Calculated properties

Dy5NiPb3 [P63/mcm, no. 193]
functional: r2SCAN meta-GGA
resistivity–mean free path product along the worst axis: 37.7 ×10⁻¹⁶ Ω m²

La5Mg [P-62m]
functional: r2SCAN meta-GGA
resistivity–mean free path product along the worst axis: 19.3 ×10⁻¹⁶ Ω m²